Computed values

Ni$_{2}$PdCl$_{6}$ (P$\bar{3}$m1, trigonal) by HSE06 hybrid DFT -> total magnetic moment 2.00 μB/formula unit
BaYCo$_{2}$O$_{5}$ (P4/mmm, tetragonal) by DFT (PBE) -> total magnetic moment 0.00 μB per formula unit
Mn5Fe7Co2Ge2 (Pm) by r2SCAN meta-GGA (remark: another spin order may be lower) -> magnetic moment 35.13 μB per formula unit
BaSr$_{3}$Sb$_{2}$O (I4mm, tetragonal) by r2SCAN+rVV10 -> magnetic moment 0.00 μB per formula unit
GST-124 (R3m, rhombohedral) by r2SCAN+rVV10 -> magnetic moment 0.00 μB/formula unit
BeHF (P$\bar{4}$, tetragonal) by r2SCAN+rVV10 -> total spin moment 0.00 μB/formula unit
RuIr$_{3}$ (Pm$\bar{3}$m, cubic) by r2SCAN meta-GGA -> total magnetic moment per formula unit 0.00 Bohr magnetons
m-lithium metazirconate by DFT (PBE) -> magnetic moment per formula unit 0.00 μB